Calculations on Bi4TeSe5 (Cm) with LDA yield a calculated min. direct gap of 0.223 eV.

Calculations on AuAg$_{3}$CsRbAs$_{2}$ (Cm) (lattice parameters set to RbCsAg$_{3}$AuP$_{2}$ values) with PBEsol yield a calculated min. direct gap of 0.767 eV.

With LDA, we obtain for Zn$_{5}$CdSSe$_{5}$ (Cm) (shear strain of +2.4% between the [001] and [010] directions) a calculated min. direct gap of 1.086 eV.

With PBEsol+U, we obtain for VCuF$_{6}$ (R$\bar{3}$) a calculated min. direct gap of 0.720 eV.

Calculations on Cd$_{4}$BeS$_{5}$ (I$\bar{4}$) ((001) in-plane biaxial strain of +0.75%) with PBEsol yield a calculated min. direct gap of 1.484 eV.

With HSE06, we obtain for AlIn$_{2}$NAs$_{2}$ (I$\bar{4}$m2) ((001) in-plane biaxial strain of +1%) a calculated min. direct gap of 0.189 eV.

Calculations on the (11-20) surface of Y2CF2 (P-3m1) (9.1 Å film) with HSE03+SOC yield a calculated min. direct gap of 1.451 eV.

Calculations on WCl$_{6}$ (R$\bar{3}$) (shear strain of +6.75% between the [1$\bar{1}$00] and [11$\bar{2}$0] directions) with N12-SX yield a calculated min. direct gap of 2.924 eV.

Calculations on C$_{6}$H$_{14}$N$_{4}$O$_{4}$Te$_{2}$ (P$\bar{1}$) with HSE06+D3(BJ) yield a calculated min. direct gap of 2.697 eV.

Calculations on Al$_{2}$InSc$_{3}$N$_{6}$ (Amm2) with DSH yield a calculated min. direct gap of 2.128 eV.

With PBEsol, we obtain for KAg₂PSe₄ (I-42m) (in the KAg₂PS₄ lattice) a calculated min. direct gap of 0.773 eV.

With HSE12, we obtain for the (11$\bar{2}$0) surface of ordered MgSe$_{0.5}$Te$_{0.5}$ (R3m) (6.6 Å thick film) a calculated min. direct gap of 3.507 eV.

Calculations on In$_{2}$YRbBr$_{6}$ (R3) ((10$\bar{1}$0) in-plane biaxial strain of -0.8%) with PBEsol yield a calculated min. direct gap of 2.958 eV.

Calculations on Ga$_{4}$NP$_{2}$As (I$\bar{4}$2m) (shear strain of +5.4% between the [110] and [001] directions) with r2SCAN yield a calculated min. direct gap of 0.925 eV.

With HSE06, we obtain for SnSi11 (P-4m2) a calculated min. direct gap of 0.907 eV.

With B1WC, we obtain for Cd$_{2}$BeTe$_{3}$ (Cmc2$_{1}$) a calculated min. direct gap of 2.249 eV.

Calculations on C6H12 (P21/c) (at 2 GPa) with DD-RSH-CAM yield a calculated min. direct gap of 10.83 eV.

With rMS-RPBEl, we obtain for Ca3SbIBr2 (P4/mmm) a calculated min. direct gap of 1.911 eV.

With r2SCAN0, we obtain for C$_{8}$H$_{4}$Cr$_{2}$S$_{8}$P$_{2}$ (Cmce) a calculated min. direct gap of 2.877 eV.

With rVV10, we obtain for Nb$_{2}$O$_{2}$IBr$_{3}$ (P1) (+3% [010] uniaxial strain) a calculated min. direct gap of 0.783 eV.

Calculations on Ca$_{2}$BaPAs (P4mm) with r2SCAN yield a calculated min. direct gap of 2.282 eV.

With HSE06, we obtain for the (11$\bar{2}$0) surface of HgCdMg$_{2}$Se$_{4}$ (P3m1) (6.4 Å thick film) a calculated min. direct gap of 2.662 eV.

With DD-RSH-CAM, we obtain for Pb₄SSeTe₂ (Pm) a calculated min. direct gap of 0.561 eV.

With HSE06, we obtain for ordered Hg$_{0.5}$Zn$_{0.5}$Te (Pm) a calculated min. direct gap of 0.922 eV.

Calculations on Pb3Sn2SeTe4 (I4mm) (at 1.5 GPa) with HSE06 yield a calculated min. direct gap of 0.336 eV.

With evGW0@PBEsol, we obtain for AlRb$_{3}$F$_{6}$ (I4/mmm) (lattice parameters set to Cs$_{3}$AlF$_{6}$ values) a calculated min. direct gap of 9.246 eV.

With RS-DDH, we obtain for BaCs$_{2}$F$_{4}$ (I4/mmm) a calculated min. direct gap of 9.445 eV.

With r2SCAN, we obtain for 1:2 ordered perovskite Ta$_{2}$CaBa$_{3}$O$_{9}$ (shear strain of +1.5% between the [1$\bar{1}$00] and [11$\bar{2}$0] directions) a calculated min. direct gap of 4.003 eV.

With r2SCAN, we obtain for Rb₂ThBr₂I₄ (C2/m) (in the Cs₂ThBr₂I₄ lattice) a calculated min. direct gap of 3.674 eV.

Calculations on SrCP2 (R-3m) with HSE06@PBE yield a calculated min. direct gap of 1.619 eV.

With AM05, we obtain for AgNa$_{2}$Cl$_{3}$ (I4/mmm) a calculated min. direct gap of 3.604 eV.

Calculations on BeHg$_{5}$S$_{3}$Se$_{3}$ (P3m1) with HSE06 yield a calculated min. direct gap of 0.248 eV.